Calculated properties

Compound & Space group & Case & Method & S (n-type, 10²⁰ cm⁻³, 300 K, τ ∝ 1/DOS) [μV/K] & S (p = 10²⁰ cm⁻³, T = 300 K, τ⁻¹ ∝ DOS) [μV/K] \\
\hline
HgWS$_{2}$ & P-3m1, No. 164 & temperature: 300, doping: 20 & scattering in proportion to the density of states in r2SCAN with spin-orbit coupling & -196 & 160 \\